Calculations on C$_{14}$H$_{18}$Ag$_2$Cl$_4$N$_2$ (No. 12) with SevenNet-l3i5+D3(BJ) (machine-learned potential) (remark: doubtful: it relaxed to a cell whose proportions differ from the given one's by over 8%) yield a conventional cell volume (80 atoms) of 839.3 Å³ and a volume per atom of 10.49 Å³.

With DFT (PBE), we obtain for HfZrNb2N4 (Pmm2) a conventional cell volume (8 atoms) of 89.95 Å³ and a volume per atom of 11.24 Å³.

With r2SCAN meta-GGA, we obtain for Zr$_3$NiLi$_2$Al$_3$ intermetallic (No. 189) a volume of the conventional unit cell of 152.3 Å³ and a number of atoms in the cell of 9.

With DFT (PBEsol), we obtain for half-Heusler TaCoSn a volume of the unit cell (12 atoms) of 204.3 Å³.

With PET-OMat-S (machine-learned potential), we obtain for GaAlNAs (No. 156) a volume of the unit cell of 68.20 Å³ and a number of atoms in the cell of 4.

Calculations on Ti2Co3Ir (R-3m) with PET-OMat-S (machine-learned potential) yield a conventional cell volume (hexagonal axes, Z = 3) of 237.2 Å³.

With PET-MAD-S 1.6+D3(BJ) (machine-learned potential), we obtain for C22H10Cl4N2 (P-1) a conventional cell volume of 476.9 Å³ and a number of formula units Z of 1.

With r2SCAN meta-GGA, we obtain for BaSrZrTiO$_6$ (No. 47) a unit cell volume of 134.7 Å³, a number of atoms in the cell of 10 and a volume per atom of 13.47 Å³.